Calculated properties

CuIn2AsSe2 (I-4m2) | DFT-PBEsol | unit cell volume: 305.9 Å³ | number of formula units Z: 2